Calculated properties

DFT (r2SCAN) run on C2GeTi3 in P63/mmc finished: cell volume (12 atoms) = 147.6 Å³
TM run on CaNiSi3 in Cmmm finished: cell volume (Z = 4) = 325.9 Å³
DFT (r2SCAN) run on Cs2F7Te in C2/c finished: cell volume (Z = 4) = 766.8 Å³
DFT (LDA) run on Co2RbSe2 in I4/mmm finished: cell volume (10 atoms) = 189.0 Å³
DFT-PBEsol run on C2SiSn2 in R3m finished: cell volume (hexagonal axes, Z = 6) = 503.4 Å³
DFT (r2SCAN) run on CaCu2Si in P63/mmc finished: cell volume (Z = 2) = 141.9 Å³
DFT (r2SCAN) run on defect chalcopyrite cadmium thioaluminate in I-4 finished: cell volume (Z = 2) = 318.2 Å³
DFT (r2SCAN) run on ZrTi3 in Pmmn finished: cell volume (8 atoms) = 150.9 Å³
GFN1-xTB (tight binding) run on 1T-tungsten diselenide finished: cell volume = 54.19 Å³, number of atoms in the cell = 3
DFT (LDA) run on WMoS3Se in P3m1 finished: cell volume = 105.6 Å³, number of formula units Z = 1
DFT (r2SCAN) run on Rh10SnGe5 in Pm finished: cell volume = 230.7 Å³, number of formula units Z = 1
r2SCAN+U run on Co3F4O2 in C2/m finished: cell volume = 390.6 Å³, number of formula units Z = 4
hybrid DFT (HSE06) run on phosphorus oxynitride in Ima2 finished: cell volume (Z = 4) = 161.4 Å³
hybrid DFT (HSE06) run on CoTeY3 in P21/m finished: cell volume (10 atoms) = 259.0 Å³
PBEsol+U run on BeCd2HgSe4 in Pmm2 finished: cell volume = 200.5 Å³, number of formula units Z = 1, volume per atom = 25.06 Å³
DFT-PBEsol run on LiCaBO3 in P-1 finished: cell volume (12 atoms) = 132.4 Å³